First-principles data

compound & system & method & maximum distance from Ta to its first-shell neighbors [Å] & ε_⊥ (normal to the (001) plane) [%] \\
\hline
wolframite-type TaGaO4 & ε_biax = +1.2% in the (001) plane & HSE06 & 2.134 & -0.955 \\